DFT results

| Formula | Space group | System | Functional | Remark | Result |
|---|---|---|---|---|---|
| AlS | R-3m | - | DFT-HSE06 | - | theoretical least direct gap 3.27 eV |
| ZrCeSb | I4/mmm | - | DFT-r2SCAN | - | largest atomic moment 1.22 μB; magnetisation 0.00 T; size of the spin polarisation at Fermi level 0.00 %; lead of parallel spins over the best other order -9 meV per magnetic atom |
| CaB2F8 | R-3 | - | r2SCAN+rVV10 | - | energy above hull 22 meV/atom; cohesive energy 5.46 eV/atom; density 2.91 g/cm³ |
| InZn10Ca | Pmmm | - | DFT-r2SCAN | - | shear modulus 26.0 GPa; Young's modulus 69.4 GPa; Poisson ratio 0.33; density 6.59 g/cm³; hydrostatic bulk modulus 68.9 GPa; universal anisotropy index 1.5 |
| AgPt3 | R-3m | - | DFT-r2SCAN | - | absorption of a small sphere in water (400 to 700 nm) 15 μm²/μm³; absorption of a small sphere in water (700 to 1350 nm) 2.7 μm²/μm³ |
| ordered AgIn0.5Ga0.5Se2 | I-4 | vacant Ag site, 2c site (0, 0.5, 0.25), most favorable growth conditions for this defect | r2SCAN+rVV10 with HSE06 band edges | - | formation energy with Fermi level at valence band top (charge 0) 0.72 eV; formation energy with Fermi level at valence band top (charge -1) 0.77 eV |
| α-TiNBr | Pmmn | Ti vacancy, in equilibrium with the phases into which the crystal would decompose | r2SCAN+rVV10 with HSE06 band edges | - | formation energy with Fermi level at valence band top (charge -3) 9.14 eV; formation energy with Fermi level at valence band top (charge -4) 9.25 eV |
| GaZn3Au8Ca2 | C222 | - | DFT-r2SCAN | - | states at the Fermi level 0.33 per eV per atom |
| PdCeKSe3 | P21/m | - | r2SCAN+rVV10 | - | states at the Fermi level 0.26 per eV per atom |
| Cu2CdSnTe3Se | Cm | at 300 K | r2SCAN+rVV10 | - | cubic forces at classical thermal displacements percent of harmonic 23; four phonon percent of heat carrying phonons scattering 16; tunnelling percent of conductivity 2 |
| Ir7PtBe2Ga6 | P4mm | - | DFT-r2SCAN | - | magnetic moment 0.00 μB per atom |
| ordered K1.25Li0.75O | P-43m | - | DFT-PBEsol | doubtful | hole mass (harmonic mean over directions) 6.732 m_e |
| TiC5H5Cl3 | P21/m | - | r2SCAN+rVV10 | - | energy above hull 108 meV/atom; cohesive energy 4.79 eV/atom; density 1.87 g/cm³ |
| Al2Ir2CoCrZr2 | P-4m2 | - | DFT-r2SCAN | - | wavelength (dip in reflectance) 600 nm; reflectance (dip in reflectance) 45 % |
| Fm-3m Pt(111)/Cmcm Zr3AlN(001) | - | - | r2SCAN+rVV10 | - | work of separation 5.32 J/m²; shortest distance across 2.37 Å; contact potential 1.76 eV |
| ordered CdSe0.8S0.2 | P3m1 | - | DFT-HSE06 | or more | hole mass in HSE06, in the heaviest direction 50 mₑ |